Simulation summary

[r2SCAN] double perovskite Sr2NdBiO6: cell volume = 311.8 Å³, number of formula units Z = 2